Simulation summary

| compound | space group | theory | remark | net moment [μB/formula unit] |
|---|---|---|---|---|
| CuCrOS | Pm, monoclinic | DFT (PBEsol) | - | 0.00 |
| strontium iron niobate | C2/m, monoclinic | BLYP | not the ground state | 4.97 |
| CuZnCr4Se8 | F-43m | DFT (r2SCAN) | - | 11.16 |
| Rb2Te5 | C2/m, monoclinic | r2SCAN+rVV10 | - | 0.00 |
| Th4MoRuC4 | Cmmm, orthorhombic | DFT (r2SCAN) | - | 0.00 |
| DyNi2B2C | I4/mmm | DFT (r2SCAN) | 4f moments left out | 0.00 |
| K2ZnCH6 | Pnma, orthorhombic | DFT (r2SCAN) | - | 0.00 |
| HfCo3 | R-3m | DFT (PBEsol) | - | 2.74 |
| Cs7KPdP | Pm | DFT (r2SCAN) | - | 0.00 |
| Fr2ZrAs2 | Pn-3m, cubic | r2SCAN+rVV10 | - | 0.00 |
| Mn2PtNi | P4/mmm | DFT (r2SCAN) | not the ground state | 8.95 |
| Sr2Mn2Sb2O | P63/mmc, hexagonal | r2SCAN+rVV10 | - | 0.00 |